When the (010) surface of Hg2CdTe2S in Imm2 is calculated with r2SCAN+rVV10, the γ_surf is 0.2 J m-2.
When a Ga2CuAu3(001) slab in Pmmn (t_film = 10.8 Å) is calculated with PET-MAD-S 1.6 (machine-learned potential), the γ_surf is 0.9 J m-2.
When LaCN2F in P2_1/m is calculated with r2SCAN meta-GGA, the cell volume per atom is 13 Å³/atom.
When a HfN(100)/AlNbO4(110) junction is calculated with r2SCAN+rVV10, the shortest nearest-neighbour distance across the interface is 2.16 Å and the interfacial dipole is -1.44 eV.
When Th6Rb12Se19 in P-1 is calculated with HSE06 hybrid DFT, the calculated E_gap is 2.6 eV.
We ran MACE-MPA-0 (machine-learned potential) on Al2Ag2SeS3 in C2 and found that its formation energy per atom is -0.7 eV per atom.
When skutterudite Pt4BaGe12 is calculated with r2SCAN meta-GGA, the unscreened free-carrier plasma energy ħω_p is 3.43 eV, the energy of the lowest plasmon mode is 16.24 eV, the localised surface plasmon Q factor (−ε1/ε2) for 633 nm light is 0.03, the αs (opaque sample) is 38 %, the T_lum (film thickness 10 nm) is 31 % and the ⟨ε2^inter⟩ (800–2500 nm) is 56.
When CrTi4Ge3 in I4/mcm is calculated with r2SCAN meta-GGA, the Cr quadrupolar coupling constant CQ (absolute value) is 3.97 MHz and the highest zero-field quadrupole resonance frequency of the Cr nuclei is 2.02 MHz.